First-principles data

r²SCAN gives CaPt12B6 in R-3m a ρλ along the worst axis of 28.4 ×10⁻¹⁶ Ω m². r2SCAN with HSE06 band edges predicts that the Be_{i} defect in ordered BeTe0.5Se0.5 in I-42d has a zero-phonon line energy E_ZPL for capture of a hole by the defect with charge +1 of 1.61 eV, a relaxation energy E_rel (hole capture, initial charge +1) of 0.74 eV, an emission peak energy for radiative hole capture in charge state +1 of 0.87 eV and a free-to-bound emission linewidth at 300 K (hole capture in charge state +1) of 0.49 eV. r²SCAN predicts that Hf2TiAu in P4/mmm has an average Bader volume of Hf of 19.9 Å³, an average Bader volume of Ti of 14.3 Å³ and an average Bader volume of Au of 23.9 Å³. r2SCAN shifted to the HSE06 gap gives YCu2ScO4 in P-3m1 a direct-transition absorption onset at α = 1 × 10⁴ cm⁻¹ of 3.83 eV, a calculated absorption onset energy minus bandgap of 0.09 eV, a direct-transition absorption onset at α = 10 × 10⁴ cm⁻¹ of 3.87 eV, a direct optical absorption coefficient α at λ = 589 nm of 0.00 per μm and a theoretical maximum power conversion efficiency of a 0.5 μm thick solar cell from direct absorption of 0.2 %. r2SCAN+rVV10 gives alpha-Zr(HPO4)2·H2O a rigidity modulus of 26.1 GPa, a Young's modulus E of 57.4 GPa, a Poisson's coefficient ν of 0.10, a density ρ of 2.92 g cm⁻³, an inverse volume compressibility of 23.7 GPa and an elastic anisotropy index Aᵁ of 1.5. Experimentally, it has a density of 2.72 g/cm³ (α). HSE06 gives Cl interstitial migration in 4H-silicon carbide (singly positive) (remark: this method missed its lab check) a ΔE_m for migration in the (0 0 1) plane of 2.10 eV. SevenNet-l3i5 (machine-learned potential) gives BiNbO4 (bismuth niobate) in C2/c (+1.5% biaxial strain in the (010) plane) a strain energy of 4.171 meV/atom and an average in-plane normal stress (+ tensile, − compressive) of 3.159 GPa. r²SCAN gives Zr6In2ON in I4/mmm a Zr 4d contribution to N(E_F) in states per eV per Zr atom of 1.14, an In 5s contribution to N(E_F) in states per eV per In atom of 0.042, an In 5p contribution to N(E_F) in states per eV per In atom of 0.35, an O 2p contribution to N(E_F) in states per eV per O atom of 0.19 and a N 2p contribution to N(E_F) in states per eV per N atom of 0.12.